## CsGaSO3Cl3F in P1
the Bethe-Salpeter equation for an X-ray absorption spectrum (on r2SCAN's bands) results
BSE-calculated cross-section σ at the first peak of the fluorine K-edge NEXAFS spectrum: 3.07 Mb